First-principles data

crystal, space group, system, theory, result
WAlCN, #156, -, r²SCAN, in-plane ρλ product 22.68 10⁻¹⁶ Ω m²; ρλ along the c-axis 28.33 10⁻¹⁶ Ω m²
β-tin, #141, "(001) biaxial strain, ε = -1.6%", r²SCAN, in-plane ρλ product 8.406 10⁻¹⁶ Ω m²; ρλ along the c-axis 9.353 10⁻¹⁶ Ω m²
NbVCN, #160, -, GGA-PBEsol, in-plane ρλ product 7.787 10⁻¹⁶ Ω m²; ρλ along the c-axis 15.00 10⁻¹⁶ Ω m²
NbTiC, #156, -, r²SCAN, in-plane ρλ product 8.296 10⁻¹⁶ Ω m²; ρλ along the c-axis 8.718 10⁻¹⁶ Ω m²
TiMoC, I41md, -, GGA-PBEsol, in-plane ρλ product 12.24 10⁻¹⁶ Ω m²; ρλ along the c-axis 17.56 10⁻¹⁶ Ω m²; Poisson's ratio (Voigt–Reuss–Hill average) 0.325; polycrystalline longitudinal sound velocity 6.851 km s⁻¹; transverse wave speed c_T in a polycrystalline solid 3.489 km s⁻¹; θ_D from elastic constants 499.9 K
γ-titanium aluminide, -, -, GGA-PBEsol, in-plane ρλ product 8.088 10⁻¹⁶ Ω m²; ρλ along the c-axis 10.15 10⁻¹⁶ Ω m²
B11 CuTi, -, under 1.5 GPa, r²SCAN, in-plane ρλ product 9.627 10⁻¹⁶ Ω m²; ρλ along the c-axis 15.90 10⁻¹⁶ Ω m²
3C-silver, -, "(001) biaxial strain, ε = -2%", WC, in-plane ρλ product 8.441 10⁻¹⁶ Ω m²; ρλ along the c-axis 8.379 10⁻¹⁶ Ω m²; direction-averaged in-plane stress σ_ip (positive for tension) -1.618 GPa
3R-CaSi2, R-3m, -, r²SCAN, in-plane ρλ product 50.89 10⁻¹⁶ Ω m²; ρλ along the c-axis 48.77 10⁻¹⁶ Ω m²
TaC2, P6/mmm, on the lattice of TaB2, DFT-LDA, in-plane ρλ product 4.204 10⁻¹⁶ Ω m²; ρλ along the c-axis 4.586 10⁻¹⁶ Ω m²
MoP (molybdenum phosphide), #187, -, DFT-LDA, in-plane ρλ product 12.38 10⁻¹⁶ Ω m²; ρλ along the c-axis 8.931 10⁻¹⁶ Ω m²
α-titanium, -, "(0001) biaxial strain, ε = -2.4%", DFT-LDA, in-plane ρλ product 13.26 10⁻¹⁶ Ω m²; ρλ along the c-axis 8.842 10⁻¹⁶ Ω m²
W2Ti, #139, -, r²SCAN, in-plane ρλ product 5.730 10⁻¹⁶ Ω m²; ρλ along the c-axis 12.68 10⁻¹⁶ Ω m²
MoWN, #160, -, r²SCAN, in-plane ρλ product 9.989 10⁻¹⁶ Ω m²; ρλ along the c-axis 14.30 10⁻¹⁶ Ω m²
TaVC2, #187, -, GGA-PBEsol, in-plane ρλ product 11.00 10⁻¹⁶ Ω m²; ρλ along the c-axis 5.786 10⁻¹⁶ Ω m²
AlB2-type magnesium diboride, -, -, r²SCAN, in-plane ρλ product 8.631 10⁻¹⁶ Ω m²; ρλ along the c-axis 11.09 10⁻¹⁶ Ω m²
W2Ag, P-3m1, -, GGA-PBEsol, in-plane ρλ product 9.753 10⁻¹⁶ Ω m²; ρλ along the c-axis 7.978 10⁻¹⁶ Ω m²
AuHf2, #139, "biaxially strained by +2.4% in the (001) plane, cell otherwise fixed", r²SCAN, in-plane ρλ product 20.05 10⁻¹⁶ Ω m²; ρλ along the c-axis 35.66 10⁻¹⁶ Ω m²; E_strain 21.33 meV per atom; direction-averaged in-plane stress σ_ip (positive for tension) 6.703 GPa
beta-brass (ZnCu), -, "biaxially strained by +2% in the (111) plane, cell otherwise fixed", r²SCAN, in-plane ρλ product 7.246 10⁻¹⁶ Ω m²; ρλ along the c-axis 7.185 10⁻¹⁶ Ω m²; E_strain 9.408 meV per atom; direction-averaged in-plane stress σ_ip (positive for tension) 5.803 GPa
MoGe, #187, -, r²SCAN, in-plane ρλ product 24.31 10⁻¹⁶ Ω m²; ρλ along the c-axis 13.69 10⁻¹⁶ Ω m²
RhNb, #194, -, r²SCAN, in-plane ρλ product 9.040 10⁻¹⁶ Ω m²; ρλ along the c-axis 8.399 10⁻¹⁶ Ω m²
AlRu2Ti3, #123, -, GGA-PBEsol, in-plane ρλ product 17.34 10⁻¹⁶ Ω m²; ρλ along the c-axis 18.98 10⁻¹⁶ Ω m²; Poisson's ratio (Voigt–Reuss–Hill average) 0.305; polycrystalline longitudinal sound velocity 6.357 km s⁻¹; transverse wave speed c_T in a polycrystalline solid 3.369 km s⁻¹; θ_D from elastic constants 458.3 K
NiAgCu2, P4/mmm, -, r²SCAN, in-plane ρλ product 9.573 10⁻¹⁶ Ω m²; ρλ along the c-axis 8.522 10⁻¹⁶ Ω m²; Poisson's ratio (Voigt–Reuss–Hill average) 0.354; polycrystalline longitudinal sound velocity 4.809 km s⁻¹; transverse wave speed c_T in a polycrystalline solid 2.284 km s⁻¹; θ_D from elastic constants 328.7 K
MoTiNb, #107, -, GGA-PBEsol, in-plane ρλ product 5.672 10⁻¹⁶ Ω m²; ρλ along the c-axis 9.945 10⁻¹⁶ Ω m²
hcp sodium, -, -, GGA-PBEsol, in-plane ρλ product 13.93 10⁻¹⁶ Ω m²; ρλ along the c-axis 13.90 10⁻¹⁶ Ω m²
rock-salt HfN, Fm-3m, +3% biaxial strain in the (001) plane, GGA-PBE, in-plane ρλ product 7.106 10⁻¹⁶ Ω m²; ρλ along the c-axis 6.481 10⁻¹⁶ Ω m²; E_strain 37.02 meV per atom; direction-averaged in-plane stress σ_ip (positive for tension) 16.09 GPa
tetragonal yttrium dicarbide, #139, uniaxial strain ∥ [001]: -2%, GGA-PBEsol, in-plane ρλ product 11.81 10⁻¹⁶ Ω m²; ρλ along the c-axis 7.913 10⁻¹⁶ Ω m²; E_strain 8.946 meV per atom; stress along the uniaxial loading direction (positive for tension) -11.21 GPa
HfTa2C3, I4/mmm, -, r²SCAN, in-plane ρλ product 9.562 10⁻¹⁶ Ω m²; ρλ along the c-axis 8.655 10⁻¹⁶ Ω m²; Poisson's ratio (Voigt–Reuss–Hill average) 0.206; polycrystalline longitudinal sound velocity 6.613 km s⁻¹; transverse wave speed c_T in a polycrystalline solid 4.023 km s⁻¹; θ_D from elastic constants 586.1 K
α-molybdenum diboride, #191, under 16 GPa, r²SCAN, in-plane ρλ product 5.374 10⁻¹⁶ Ω m²; ρλ along the c-axis 4.389 10⁻¹⁶ Ω m²
AuPt, #123, -, DFT-LDA, in-plane ρλ product 6.576 10⁻¹⁶ Ω m²; ρλ along the c-axis 8.294 10⁻¹⁶ Ω m²
PdS (palladium sulfide), #194, -, GGA-PBEsol, in-plane ρλ product 22.15 10⁻¹⁶ Ω m²; ρλ along the c-axis 8.545 10⁻¹⁶ Ω m²
AlB2-type YB2, P6/mmm, -1.2% biaxial strain in the (0001) plane, GGA-PBEsol, in-plane ρλ product 9.590 10⁻¹⁶ Ω m²; ρλ along the c-axis 13.85 10⁻¹⁶ Ω m²; E_strain 4.411 meV per atom; direction-averaged in-plane stress σ_ip (positive for tension) -4.859 GPa